First-principles data

Compound; Space group; Method; Formation energy [eV atom⁻¹]
Ca₆ZnMnO₈; P4/mmm, No. 123; r2SCAN+U; -2.86